Calculated properties

At the SevenNet-0 (machine-learned potential) level, Pd$_{2}$RhIn$_{3}$ (P-3m1) shows a volume of the unit cell (Z = 1) of 106.4 Å³ and a volume per atom of 17.73 Å³.

At the DFT-HSE06 level, In(SeO$_{3}$)(OH) (P-1) shows a unit cell volume (Z = 4) of 371.3 Å³ and a volume per atom of 13.26 Å³.

At the DFT-PBEsol level, PbHfO2S (P4/mmm) shows a unit cell volume (Z = 1) of 86.05 Å³ and a volume per atom of 17.21 Å³.

At the optB88-vdW level, hexagonal WSi$_{2}$ (P6$_{2}$22) shows a unit cell volume (9 atoms) of 124.4 Å³.

According to DFT (LDA), HfGeS (P4/nmm) has a unit cell volume of 98.90 Å³ and a number of formula units Z of 2.

At the DFT-r2SCAN level, TaNiPd (Pmmn) shows a volume of the conventional unit cell of 173.1 Å³ and a number of atoms in the cell of 12.

According to DFT-r2SCAN, Pt$_{2}$AlSi (P4mm) has a conventional cell volume (4 atoms) of 58.96 Å³ and a volume per atom of 14.74 Å³.

At the DFT-PBEsol level, Cs2PtF6 (Fm-3m) shows a cell volume V (Z = 4) of 729.3 Å³ and a volume per atom of 20.26 Å³.